Calculated properties

Crystal	Space group	Theory	Remark	Result
LT-LiCoO2	-	PBE+U	-	volume of the unit cell (Z = 16) 520.3 Å³
Rh-Pd-Zn compound RhPd$_{4}$Zn$_{5}$	P4/mmm	PET-OMAD-S (machine-learned potential)	-	volume of the unit cell 135.5 Å³; number of atoms in the cell 10; volume per atom 13.55 Å³
C$_{4}$H$_{6}$N$_{4}$O$_{4}$	P$\bar{1}$	r2SCAN+rVV10	-	volume of the unit cell 333.4 Å³; number of atoms in the cell 36
Co2NiPd2Al5	P-1	MACE-MPA-0 (machine-learned potential)	-	volume of the unit cell (20 atoms) 256.6 Å³
α-ZrNCl	Pmmn	rVV10	-	volume of the unit cell 119.0 Å³; number of atoms in the cell 6
Pb2CaS3	P-3m1	LDA	-	volume of the unit cell (Z = 1) 143.6 Å³
MnS (manganese sulfide)	R$\bar{3}$m	GGA-PBEsol	-	volume of the unit cell (hexagonal axes, Z = 3) 95.61 Å³
Ho-Sc-Ni compound Ho$_{2}$ScNi$_{2}$	P4/mbm	r²SCAN	-	volume of the unit cell 201.3 Å³; number of formula units Z 2; volume per atom 20.13 Å³
Mg$_{2}$Pt$_{3}$O$_{8}$ (magnesium platinum oxide)	R$\bar{3}$m	r²SCAN	-	volume of the unit cell (hexagonal axes) 461.0 Å³; number of atoms in the cell 39; volume per atom 11.82 Å³
Rb$_{2}$SrThSe$_{4}$ (rubidium strontium thorium selenide)	P2/m	r2SCAN+rVV10	-	volume of the unit cell 267.4 Å³; number of atoms in the cell 8; volume per atom 33.42 Å³
Y-Ir-In compound Y$_{2}$IrIn	P4/mmm	SevenNet-0 (machine-learned potential)	doubtful: it relaxed to a cell whose proportions differ from the given one's by over 8%	volume of the unit cell 96.84 Å³; number of formula units Z 1
LaZrNbO6	P-31c	SevenNet-l3i5 (machine-learned potential)	-	volume of the unit cell (Z = 2) 266.1 Å³